Computed values

[r2SCAN+rVV10] UO2Br (#63): C44 = 17.2 GPa, C55 = 21.4 GPa, C66 = 11.7 GPa